{"compound": "cubic perovskite YAlO3", "space_group": "Pm-3m", "method": "SevenNet-0+D3(BJ) (machine-learned potential)", "cell volume (Z = 1) [Å³]": 50.28}
{"compound": "τ-MnAl", "space_group": "P4/mmm", "method": "DFT-HSE06", "remark": "doubtful", "cell volume [Å³]": 30.46, "number of atoms in the cell": 2, "volume per atom [Å³]": 15.23}
{"compound": "PdPtSi2", "space_group": "Pmn2_1", "method": "PET-OMAD-S (machine-learned potential)", "cell volume (Z = 2) [Å³]": 117.6}
{"compound": "Zn2BaSi2", "space_group": "P-3m1", "method": "DFT (LDA)", "cell volume (Z = 1) [Å³]": 110.2}
{"compound": "Al8CoSc2", "space_group": "P4/mmm", "method": "SCAN", "cell volume (Z = 1) [Å³]": 178.9}
{"compound": "Zn3Pt2SrBa", "space_group": "Cm", "method": "DFT-PBEsol", "cell volume (14 atoms) [Å³]": 306.6}
{"compound": "Pd3Cu5Co", "space_group": "Imm2", "method": "DFT-PBEsol", "cell volume [Å³]": 224.2, "number of formula units Z": 2}
{"compound": "SrSiS3", "space_group": "Pm-3m", "method": "MS2", "cell volume (Z = 1) [Å³]": 100.5}
{"compound": "Nb2Ba5RbTe10", "space_group": "I422", "method": "DFT-r2SCAN", "cell volume (Z = 2) [Å³]": 1403, "volume per atom [Å³]": 38.97}
{"compound": "Sr3TiSnO7", "space_group": "I4mm", "method": "DFT-PBEsol", "cell volume [Å³]": 322.8, "number of atoms in the cell": 24}
{"compound": "In2TeSe2", "space_group": "C2", "method": "r²SCAN+rVV10", "cell volume [Å³]": 277.2, "number of formula units Z": 2}
{"compound": "Ba2Ca2SbBiS", "space_group": "I4mm", "method": "DFT-PBEsol", "cell volume (14 atoms) [Å³]": 485.3}
{"compound": "Be2Pd3Li3", "space_group": "P4mm", "method": "DFT-r2SCAN", "cell volume [Å³]": 102.2, "number of formula units Z": 1, "volume per atom [Å³]": 12.78}
{"compound": "Zn8Ta", "space_group": "I4/mmm", "method": "PET-OMat-S (machine-learned potential)", "cell volume (18 atoms) [Å³]": 271.7}
{"compound": "NiCoCr6Mo2Nb2", "space_group": "P2/m", "method": "MACE-MPA-0 (machine-learned potential)", "cell volume (12 atoms) [Å³]": 159.1, "volume per atom [Å³]": 13.26}
{"compound": "Nb2La2C3", "space_group": "C2/m", "method": "DFT-r2SCAN", "cell volume [Å³]": 248.0, "number of formula units Z": 2}
{"compound": "TaRuAs", "space_group": "F-43m", "method": "DFT-PBE", "cell volume [Å³]": 212.8, "number of atoms in the cell": 12, "volume per atom [Å³]": 17.73}
{"compound": "Pb2Sr3Ba3SiGe3", "space_group": "C2", "method": "DFT-r2SCAN", "cell volume [Å³]": 808.5, "number of formula units Z": 2}
{"compound": "AlGa3P4", "space_group": "R3m", "method": "PET-OMat-S (machine-learned potential)", "cell volume (hexagonal axes) [Å³]": 1002, "number of formula units Z": 6}
{"compound": "MoSiC2", "space_group": "P3m1", "method": "DFT-HSE06", "cell volume [Å³]": 90.56, "number of atoms in the cell": 8}
{"compound": "Al20Cu3Sb21", "space_group": "P3", "method": "HSEsol", "cell volume [Å³]": 1215, "number of atoms in the cell": 44}
{"compound": "Zn2SnO4", "space_group": "Pbam", "method": "SevenNet-l3i5 (machine-learned potential)", "cell volume [Å³]": 169.6, "number of formula units Z": 2}
{"compound": "NbTa2Si6", "space_group": "C222", "method": "DFT-PBE", "cell volume [Å³]": 264.5, "number of atoms in the cell": 18, "volume per atom [Å³]": 14.69}
{"compound": "MnBaKCsBr6", "space_group": "P3m1", "method": "DFT-PBEsol", "cell volume (Z = 1) [Å³]": 388.4}